DFT results

## Ti₆InGa₂ [C2/m]
r²SCAN results
unit-cell volume (Z = 4): 612.4 Å³

## Fe₂Ni₉Si [P4/mmm]
BEEF-vdW results
unit-cell volume: 133.9 Å³
number of atoms in the cell: 12

## MgZn4O5 [Immm]
r²SCAN results
unit-cell volume: 192.7 Å³
number of atoms in the cell: 20

## CdIn₄P₄S [R3m]
PET-OMAD-S (machine-learned potential) results
unit-cell volume (hexagonal axes, 30 atoms): 759.8 Å³

## Ti₃Nb₃C₄ [P3m1]
MACE-MPA-0 (machine-learned potential) results
unit-cell volume: 130.1 Å³
number of atoms in the cell: 10

## Ba₂Zn₃Sn [Pmm2]
N12 results
unit-cell volume: 176.7 Å³
number of formula units Z: 1
volume per atom: 29.46 Å³

## NbVCP [P3̄m1]
r²SCAN results
unit-cell volume (8 atoms): 98.96 Å³
volume per atom: 12.37 Å³

## Bi2Ge2S5 [P-3m1]
optB86b-vdW results
unit-cell volume (9 atoms): 209.9 Å³

## CuAg3In4S8 [Pm]
PBEsol results
unit-cell volume (16 atoms): 369.4 Å³
volume per atom: 23.09 Å³

## Ba₃MnV₂O₉ [P6₃/mmc]
PBE+U results
unit-cell volume (30 atoms): 414.6 Å³

## Sc₄Se₃Te₃ [C2]
PBEsol results
unit-cell volume: 505.5 Å³
number of formula units Z: 2

## Cu4Ge3O8(AsO4) [Pmm2]
r²SCAN results
unit-cell volume (Z = 1): 248.4 Å³
volume per atom: 12.42 Å³

## Sc4Pt3Zn [P4/mmm]
optB88-vdW results
unit-cell volume (8 atoms): 143.2 Å³
volume per atom: 17.89 Å³

## ThCr2Si2-type SmCo₂Si₂
r²SCAN results
unit-cell volume (Z = 2): 152.3 Å³

## Sc₅Mg [Cm]
r²SCAN results
unit-cell volume (12 atoms): 294.7 Å³

## Sb2STe2 [C2/m]
PET-MAD-S 1.6+D3(BJ) (machine-learned potential) results
unit-cell volume (Z = 4): 607.9 Å³